{"compound": "BaIn2O4", "space_group": "P21/m", "system": "Cl on O's site, site 2e at 0.04 0.25 0.69", "method": "r2SCAN with HSE06 band edges", "remark": "further charges may be stable", "transition level above valence band (+1/0) [eV]": 3.67, "transition level below conduction band (+1/0) [eV]": 0.03}